First-principles data

crystal & symmetry & method & magnetization M [μB per atom] \\
\hline
orthorhombic TaTe$_5$ & Cmcm, No. 63 & vdW-DF-cx & 0.00 \\